First-principles data

## P63/mmc MoSe2(0001) on R-3m CuGaO2(11-20)
r2SCAN+rVV10 with HSE06 band edges results
valence band offset of the film with respect to the substrate: -0.03 eV
conduction band offset of the film with respect to the substrate: -1.07 eV

## F4̄3m CuBr(100) on top of I4̄2d ZnSiAs₂(100), coincidence cell 3
r2SCAN+rVV10 with dielectric-dependent hybrid r2SCAN band edges results
remark: not checked against measurements
valence band offset of the film with respect to the substrate: -0.37 eV
conduction band offset of the film with respect to the substrate: 0.53 eV

## F4̄3m GaAs(110) on top of F4̄3m ZnSe(110)
r2SCAN+rVV10 with dielectric-dependent hybrid r2SCAN band edges results
valence band offset of the film with respect to the substrate: 1.18 eV
experiment: the interface of GaAs with ZnSe: valence band offset 0.96 eV (in size, ZnSe deposited on GaAs at 300 C)

## P6₃mc BeO(101̄0) on top of P6₃22 BaAl₂O₄(0001)
r2SCAN+rVV10 with HSE06 band edges results
valence band offset of the film with respect to the substrate: 0.00 eV
conduction band offset of the film with respect to the substrate: 3.96 eV